Simulation summary

tetragonal Sr₂CaSnO (space group P4/mmm)
functional: r2SCAN+rVV10
hull distance: 23 meV/atom
atomization energy per atom: 4.24 eV/atom
Fermi-level density of states: 0.007 per eV per atom
band value of the electronic specific heat coefficient: 0.075 mJ/(mol K²)
crystallographic density D_x: 4.59 g/cc
formation enthalpy with spin-orbit coupling: -1.756 eV/atom

orthorhombic Sc₃CoCu₂ (space group Cmmm)
functional: r2SCAN
hull distance: 11 meV/atom
atomization energy per atom: 4.37 eV/atom
Fermi-level density of states: 0.64 per eV per atom
band value of the electronic specific heat coefficient: 9.06 mJ/(mol K²)
crystallographic density D_x: 5.37 g/cc

Mg2CuAu3 (space group Cmmm)
functional: r2SCAN
hull distance: 19 meV/atom
atomization energy per atom: 3.36 eV/atom
Fermi-level density of states: 0.27 per eV per atom
band value of the electronic specific heat coefficient: 3.84 mJ/(mol K²)
crystallographic density D_x: 11.88 g/cc
formation enthalpy with spin-orbit coupling: -0.432 eV/atom

Fe4Ni15Si (space group P4/mmm)
functional: r2SCAN
hull distance: 9 meV/atom
atomization energy per atom: 4.84 eV/atom
Fermi-level density of states: 0.62 per eV per atom
band value of the electronic specific heat coefficient: 29.0 mJ/(mol K²)
crystallographic density D_x: 8.73 g/cc

monoclinic Sc₂Ir₂Ga₃Al (space group Cm)
functional: r2SCAN
hull distance: 78 meV/atom
atomization energy per atom: 5.12 eV/atom
Fermi-level density of states: 0.55 per eV per atom
band value of the electronic specific heat coefficient: 10.40 mJ/(mol K²)
crystallographic density D_x: 8.76 g/cc
formation enthalpy with spin-orbit coupling: -0.819 eV/atom

orthorhombic TaMn₂B₄ (space group Immm)
functional: r2SCAN
hull distance: 0.0 meV/atom
atomization energy per atom: 6.20 eV/atom
Fermi-level density of states: 0.24 per eV per atom
band value of the electronic specific heat coefficient: 3.99 mJ/(mol K²)
crystallographic density D_x: 8.99 g/cc
formation enthalpy with spin-orbit coupling: -0.597 eV/atom

tetragonal La₂MnNi₄Ge₃ (space group P-4m2)
functional: r2SCAN
hull distance: 32 meV/atom
atomization energy per atom: 4.74 eV/atom
Fermi-level density of states: 0.55 per eV per atom
band value of the electronic specific heat coefficient: 12.9 mJ/(mol K²)
crystallographic density D_x: 7.63 g/cc

Pt8Zn2Ge (space group C2/m)
functional: r2SCAN
hull distance: 93 meV/atom
atomization energy per atom: 5.04 eV/atom
Fermi-level density of states: 0.57 per eV per atom
band value of the electronic specific heat coefficient: 14.9 mJ/(mol K²)
crystallographic density D_x: 17.71 g/cc
formation enthalpy with spin-orbit coupling: -0.259 eV/atom

hexagonal YRh₅ (space group P6/mmm)
functional: r2SCAN
hull distance: 79 meV/atom
atomization energy per atom: 5.54 eV/atom
Fermi-level density of states: 1.16 per eV per atom
band value of the electronic specific heat coefficient: 16.44 mJ/(mol K²)
crystallographic density D_x: 10.04 g/cc

tetragonal La₂MgNiBi (space group P4/mmm)
functional: r2SCAN+rVV10
hull distance: 81 meV/atom
atomization energy per atom: 4.12 eV/atom
Fermi-level density of states: 0.50 per eV per atom
band value of the electronic specific heat coefficient: 5.95 mJ/(mol K²)
crystallographic density D_x: 6.85 g/cc
formation enthalpy with spin-orbit coupling: -0.560 eV/atom

Sc4SnAsSe2 (space group P2/m)
functional: r2SCAN
hull distance: 52 meV/atom
atomization energy per atom: 4.89 eV/atom
Fermi-level density of states: 0.30 per eV per atom
band value of the electronic specific heat coefficient: 5.60 mJ/(mol K²)
crystallographic density D_x: 5.06 g/cc
formation enthalpy with spin-orbit coupling: -1.477 eV/atom

tetragonal Pd₇SnSe₂ (space group I4/mmm)
functional: r2SCAN
hull distance: 83 meV/atom
atomization energy per atom: 3.99 eV/atom
Fermi-level density of states: 0.60 per eV per atom
band value of the electronic specific heat coefficient: 14.2 mJ/(mol K²)
crystallographic density D_x: 9.97 g/cc
formation enthalpy with spin-orbit coupling: -0.281 eV/atom